Within PET-MAD-S 1.6 (machine-learned potential), orthorhombic CaLaGaSi (Amm2, orthorhombic) is found to have a formation energy of -0.7 eV/atom. tetragonal Zr₃C₂ (P4/mbm, tetragonal) was studied in HSE06, where its formation energy equals -0.3 eV/atom. monoclinic ordered Cd₀.₂₅Zn₀.₇₅S₀.₇₅Se₀.₂₅ (Cm, monoclinic) was studied in PET-OMat-S (machine-learned potential), where its formation energy equals -0.7 eV/atom. Within TM, cubic La₂SbSe (Fd3̄m, cubic) (remark: doubtful: it includes the strain energy of another functional's geometry) is found to have a formation energy of -1.7 eV/atom. Within r²SCAN, rhombohedral CaCoNi₂Ga₄ (R3̄m, rhombohedral) is found to have a formation energy of -0.4 eV/atom. Within r²SCAN, hexagonal NbV₂B₆ (P6/mmm, hexagonal) is found to have a formation energy of -0.7 eV/atom. orthorhombic Eu₃In₂O₇ (Cmc2₁, orthorhombic) was studied in r²SCAN, where its formation energy equals -2.6 eV/atom. Within r²SCAN+rVV10, monoclinic C₁₀H₁₀Cl₂N₂O₈ (P2₁/c, monoclinic) is found to have a formation energy of -0.1 eV/atom. orthorhombic CdSnPAs (I2₁2₁2₁, orthorhombic) was studied in SCAN+rVV10, where its formation energy equals -0.1 eV/atom. trigonal RhSeBr (P3m1, trigonal) was studied in BEEF-vdW, where its formation energy equals -0.5 eV/atom. Within r²SCAN, triclinic K₃CuF₆ (P1̄, triclinic) is found to have a formation energy of -2.6 eV/atom. Within r²SCAN+rVV10, triclinic ThSe₄Br₆ (P1̄, triclinic) is found to have a formation energy of -0.9 eV/atom.